First-principles data

TM run on Pt2FeMn [I-4m2] finished: unit-cell volume (Z = 2) = 110.5 Å³
SevenNet-l3i5 (machine-learned potential) run on SnTiZr2 [P4/mmm] finished: conventional cell volume = 84.35 Å³, number of formula units Z = 1, volume per atom = 21.09 Å³
r2SCAN run on Ni (nickel) [Fm-3m] finished: unit cell volume = 42.06 Å³, number of atoms in the cell = 4
r2SCAN run on Cr2SrO5 [P2_1/m] finished: unit cell volume (16 atoms) = 205.2 Å³
r2SCAN run on InZn2Pt2PdZr3 [Amm2] finished: conventional cell volume = 325.3 Å³, number of atoms in the cell = 18
r2SCAN+rVV10 run on Zr2S3Te [P3m1] finished: cell volume = 148.2 Å³, number of formula units Z = 1
LDA run on Al2Te3 [Imm2] finished: conventional cell volume = 302.3 Å³, number of atoms in the cell = 10
SevenNet-l3i5 (machine-learned potential) run on ferrite (elemental iron) finished: conventional cell volume = 22.97 Å³, number of atoms in the cell = 2, volume per atom = 11.48 Å³
r2SCAN run on VTiLaO6 [Cm] finished: unit cell volume (Z = 2) = 234.7 Å³, volume per atom = 13.04 Å³
PBE run on ordered Ga0.5In0.5N [P4/nmm] finished: cell volume (8 atoms) = 92.46 Å³
vdW-DF-cx run on AlGaAu2O4 [P-6m2] finished: cell volume V = 185.5 Å³, number of formula units Z = 2
r2SCAN+rVV10 run on In2AgKTe4 [I-4] finished: unit cell volume = 564.3 Å³, number of atoms in the cell = 16, volume per atom = 35.27 Å³
r2SCAN run on InZn6Sr12 [Im-3] finished: unit cell volume (Z = 2) = 1412 Å³
r2SCAN run on Tl2CdO2 [P-3m1] finished: volume of the unit cell (Z = 1) = 95.45 Å³
MACE-MPA-0 (machine-learned potential) run on CdMgLi4O4 [C2/m] finished: volume of the unit cell = 228.4 Å³, number of formula units Z = 2, volume per atom = 11.42 Å³
r2SCAN run on CdB2C2 [Pnnm] finished: volume of the conventional unit cell = 108.6 Å³, number of atoms in the cell = 10
r2SCAN run on CdBe2S2Se [R3m] finished: unit-cell volume (hexagonal axes) = 335.2 Å³, number of formula units Z = 3
r2SCAN run on NiCs3H5 [P4/mbm] finished: conventional cell volume (Z = 2) = 400.3 Å³
r2SCAN+rVV10 run on C14H10O6U [C2/m] finished: cell volume = 653.5 Å³, number of formula units Z = 2
HSE06 run on Pt2Mg [Pnma] finished: cell volume V = 183.8 Å³, number of atoms in the cell = 12
PET-OMAD-S+D3(BJ) (machine-learned potential) run on HfY2MgO6 [R-3] finished: unit cell volume (hexagonal axes) = 362.5 Å³, number of formula units Z = 3
PBEsol run on MgRh2AgB [P4/mmm] finished: volume of the conventional unit cell (Z = 1) = 70.12 Å³
PBE run on InSc2YN4 [I4/mmm] finished: cell volume (Z = 2) = 204.2 Å³
PET-OMat-S+D3(BJ) (machine-learned potential) run on Al5Sb4Bi [R3m] finished: cell volume (hexagonal axes) = 891.4 Å³, number of formula units Z = 3